First-principles data

| Crystal | Symmetry | Functional | Result |
|---|---|---|---|
| TaZrSi2 | R-3m, rhombohedral | r²SCAN | volume of the conventional unit cell (hexagonal axes, Z = 3) 218.3 Å³ |
| IrDyGe2 | Immm, orthorhombic | r²SCAN | volume of the conventional unit cell 602.9 Å³; number of atoms in the cell 32; volume per atom 18.84 Å³ |
| VTiTa2C4 | P2/m, monoclinic | PBE | volume of the conventional unit cell (Z = 1) 83.15 Å³; volume per atom 10.39 Å³ |
| LuCuZnAs2 | P3m1 | r²SCAN | volume of the conventional unit cell 94.25 Å³; number of atoms in the cell 5; volume per atom 18.85 Å³ |